DFT results

* Fe4Pd5Pt4 in I4/m: r²SCAN Fe 3d partial density of states at the Fermi level per eV per Fe atom 0.68, Pd 4d partial density of states at the Fermi level per eV per Pd atom 0.30, Pt 5d partial density of states at the Fermi level per eV per Pt atom 0.32
* ZrFeGe3 in Pbcm: r²SCAN Zr 4d partial density of states at the Fermi level per eV per Zr atom 0.37, Fe 3d partial density of states at the Fermi level per eV per Fe atom 0.44, Ge 4s partial density of states at the Fermi level per eV per Ge atom 0.016, Ge 4p partial density of states at the Fermi level per eV per Ge atom 0.13
* Ta3Nb6W in P21/m: r²SCAN Ta 5d partial density of states at the Fermi level per eV per Ta atom 1.04, Nb 4d partial density of states at the Fermi level per eV per Nb atom 1.03, W 5d partial density of states at the Fermi level per eV per W atom 0.70
* NdFeSi<sub>2</sub> in Cmcm, orthorhombic: r²SCAN Nd 5d partial density of states at the Fermi level per eV per Nd atom 0.35, Fe 3d partial density of states at the Fermi level per eV per Fe atom 0.77, Si 3p partial density of states at the Fermi level per eV per Si atom 0.12